Simulation summary

LaSn3 (space group No. 194) was studied in DFT-r2SCAN, where its g(EF) equals 0.54 per eV per atom.

TiAl2 (space group Cmmm) was studied in DFT-r2SCAN (remark: metallic, and in good metals electrons carry most of the heat), where its κe (Wiedemann–Franz, 300 K) equals 45 W/mK, its B/G ratio equals 1.31, its longitudinal wave speed cL equals 8.13 km/s, its vt equals 5.00 km/s, its average sound speed v_avg equals 5.52 km/s, its Debye temp. equals 656 K and its κph,min equals 1.6 W/mK.